r²SCAN+rVV10 gives HfTa₂O₇ (No. 14) a ΔE_f of -3.33 eV per atom.

r²SCAN predicts that Y₂ZrN₃ (No. 164) has a ΔE_f of -1.97 eV per atom.

r²SCAN predicts that ScZr2AlC (P4/mmm) has a ΔE_f of -0.65 eV per atom.

r²SCAN+U predicts that Sr₃Fe₂TeO₉ (No. 165) has a ΔE_f of -2.35 eV per atom.

SevenNet-0 (machine-learned potential) predicts that Sc₄As₂Se₃ (No. 12) has a ΔE_f of -1.48 eV per atom.

GGA-PBEsol predicts that ZnC2N2S2 (C2/c) has a ΔE_f of 0.14 eV per atom.

r²SCAN+rVV10 predicts that K₂AuBr₂Cl₂ (No. 69) has a ΔE_f of -1.35 eV per atom.

r²SCAN predicts that HfZr2Ir2PdAl3 (Amm2) has a ΔE_f of -0.95 eV per atom.

r²SCAN predicts that Nb₃Sb₂Te₅ (No. 217) has a ΔE_f of -0.46 eV per atom.

r²SCAN+rVV10 predicts that KY₂CuBr₈ (No. 2) has a ΔE_f of -1.75 eV per atom.

GGA-PBEsol gives CaSi3Ge (Fmm2) a ΔE_f of -0.12 eV per atom.

GGA-PBEsol gives Fe₆BeGa (No. 123) a ΔE_f of -0.04 eV per atom.